First-principles data

LDA predicts that VGaFe<sub>2</sub> (P4/mmm, #123) (on the lattice of VGaRu2) has a largest spin moment on one atom of 0.000 μB. PBEsol predicts that CsNdS<sub>2</sub> (P6<sub>3</sub>/mmc, #194) (+3% biaxial strain in the (0001) plane, other dimensions held) has a largest spin moment on one atom of 2.928 μB, an energy relative to the unstrained cell of 14.27 meV/atom and a mean in-plane stress, positive in tension of 2.570 GPa. r²SCAN-L predicts that CrGeF6 (P-1) (on the lattice of CuGeF6) has a largest spin moment on one atom of 3.680 μB. PBEsol gives the (100) TiMnO<sub>4</sub> surface (I-4m2, #119) (5.6 Å film) a largest spin moment on one atom of 2.279 μB.